At the AM05 level, rhombohedral Zr3PO in #148 shows a density of states within about 0.2 eV of the Fermi level of 0.427 states/eV per atom.
According to PBE0, rhombohedral CdPbSSe in #160 has a calculated band gap of 2.26 eV.